## hexagonal ScSb (space group P6$_{3}$/mmc)
r2SCAN results
conventional cell volume: 206.5 Å³
number of atoms in the cell: 8

## orthorhombic GaAlPSb (space group I2$_{1}$2$_{1}$2$_{1}$)
MACE-MPA-0 (machine-learned potential) results
conventional cell volume: 398.2 Å³
number of atoms in the cell: 16
volume per atom: 24.89 Å³